Simulation summary

When Y2NS (R3m) is calculated with PBEsol, the DOS within ~0.2 eV of E_F is 0.447 states/eV per atom, the Fermi-surface average of v_F is 3.790 10⁵ m/s, the Hill shear modulus is 81.86 GPa, the polycrystalline Young's modulus (Hill) is 201.8 GPa, the C11 is 221.5 GPa and the C12 is 74.61 GPa.